DFT results

compound  space group  case  theory  remark  result
Cs2TlP  Imm2, orthorhombic  -  r2SCAN+rVV10  -  average partial charge on cesium by Bader partitioning 0.69 e; average partial charge on thallium by Bader partitioning -0.12 e; average partial charge on phosphorus by Bader partitioning -1.26 e
melt-quenched amorphous hafnium-oxygen (33.3 at.% Hf and 66.7 at.% O)  -  Mg substitutional on Hf (MgHf)  HSE06  this method missed its lab check; a learned potential made the glass; only 2 of 6 sites gave a value  standard deviation of the vertical -2 → -1 trap level above the valence band edge, taken over sites 0.01 eV
InAlSn3N4  P1, triclinic  -  r2SCAN  -  cell volume per atom 15.9 Å^3/atom
Cu2MnSbO4  P-3m1  -  r2SCAN+U  -  Cu 3d PDOS per atom integrated over occupied states 9.5; occupied Cu 3d band centre relative to EF -1.89 eV; Mn 3d PDOS per atom integrated over occupied states 5.0; occupied Mn 3d band centre relative to EF -3.89 eV; Sb 5s PDOS per atom integrated over occupied states 1.8; occupied Sb 5s band centre relative to EF -7.57 eV
ordered ZnSe0.75S0.25  P-43m, cubic  Zn 2p level, reference: zinc, in space group 194  r2SCAN  -  binding energy below the valence band edge 1021.15 eV; XPS chemical shift -0.65 eV; initial-state term of the binding energy shift ΔEB -1.80 eV; screening correction to the initial-state core-level shift 1.15 eV
Sr4IrO6  R-3c  -  r2SCAN  -  Ir local moment 0.47 μ_B
LiTl2GaF6  P-3m1, trigonal  -  PET-MAD-S 1.6 (machine-learned potential)  -  elastic constant C44 2.76 GPa; Poisson's ratio (Voigt–Reuss–Hill average) 0.371
CuCrF6  R-3, rhombohedral  -  HSE06  -  calculated energy gap 1.73 eV
Ca2Rh2Ge  C2/c  -  r2SCAN  -  DOS at the Fermi level 0.42 per eV per atom
ordered SrI0.5Cl1.5  Amm2, orthorhombic  -  r2SCAN+rVV10  -  average Bader volume of Sr 19.6 Å3; average Bader volume of I 57.0 Å3; average Bader volume of Cl 38.6 Å3
Ta1.5Nb0.5O5  C2/c, monoclinic  random mixed crystal  HSE06  -  calculated Eg^SOC 4.41 eV
Ca3Al2Ge2  Immm, orthorhombic  -  r2SCAN  -  room-temperature resistivity 49.0 μΩ cm
Tb2OS2  P2_1/c, monoclinic  -  r2SCAN  -  Tb phonon band center 122 1/cm; O phonon band center 417 1/cm; S phonon band center 234 1/cm
NiPd4Pt2  Cmmm, orthorhombic  -  r2SCAN  -  Vzz(Ni) 3.18 ×10²¹ V/m²; Ni quadrupolar asymmetry parameter ηQ 0.17; Ni quadrupolar coupling magnitude 12.5 MHz; highest NQR transition frequency for Ni 6.26 MHz
layered hexagonal MgMoN2  -  biaxially strained by -1.5% in the (0001) plane  PBEsol  without LO-TO splitting  top zone-centre optical mode 802 1/cm
CsKTe  F-43m, cubic  -  PBEsol+D3  -  electron effective mass m* 0.27 m₀